DFT results

75SiO2·21.2B2O3·3.8P2O5 glass | r²SCAN+rVV10 (remark: a learned potential made the glass) | mass density (ρ): 2.109 g/cm³ | Young's modulus of elasticity: 42.805 GPa | average cation CN: 3.671 | mean bond length ⟨d⟩: 1.543 Å | formation energy per atom: -2.787 eV atom⁻¹
WFeGe (F-43m) | DFT (r2SCAN) | calculated density: 11.88 g/cm³ | cohesive energy: 5.46 eV atom⁻¹
amorphous Si14Sb7Te79 | a learned potential | mass density (ρ): 5.216 g/cm³ | atomic number density: 27.735 atoms/nm³ | average coordination number: 2.582
Pd2Cu2H (Cmce) | DFT (r2SCAN) | calculated density: 10.20 g/cm³ | cohesive energy: 3.76 eV atom⁻¹ | density of states at the Fermi energy: 0.25 per eV per atom
Mg2AuInSe4 (I-42m) | r²SCAN+rVV10 | calculated density: 5.29 g/cm³
non-crystalline Fe83Ni7B10 | DFT (r2SCAN) (remark: a learned potential made the glass) | mass density (ρ): 7.57 g/cm³
Ba20Ti20O60 glass (at.%) | r²SCAN+rVV10 (remark: a learned potential made the glass) | mass density (ρ): 4.64 g/cm³
Mn22AgB6 (Fm-3m) | DFT (r2SCAN) | calculated density: 6.96 g/cm³ | cohesive energy: 3.96 eV atom⁻¹ | density of states at the Fermi energy: 0.551 per eV per atom
TaPt2Be (P4/mmm) | DFT (r2SCAN) | calculated density: 17.59 g/cm³ | formation energy ΔE_cp relative to the most competing phases: -6 meV atom⁻¹ | cohesive energy: 6.54 eV atom⁻¹ | density of states at the Fermi energy: 0.38 per eV per atom
BeAgAuGeO4 (I-4) | DFT (r2SCAN) | calculated density: 7.865 g/cm³ | mean nearest-neighbour distance: 1.848 Å | a: 4.943 Å | length of lattice vector c: 7.785 Å | average distance from Ag to its 4 nearest neighbors: 2.406 Å | average distance from Au to its 4 nearest neighbors: 2.416 Å
55.8HfO2·21.2Al2O3·23ZrO2 glass | r²SCAN+rVV10 (remark: a learned potential made the glass) | mass density (ρ): 6.916 g/cm³ | Young's modulus of elasticity: 144.557 GPa | average cation CN: 5.822 | mean bond length ⟨d⟩: 2.031 Å | formation energy per atom: -3.550 eV atom⁻¹
La4AuIn12 (Im-3m) | DFT (r2SCAN) | calculated density: 7.88 g/cm³ | formation energy ΔE_cp relative to the most competing phases: 4 meV atom⁻¹ | cohesive energy: 3.41 eV atom⁻¹ | density of states at the Fermi energy: 0.44 per eV per atom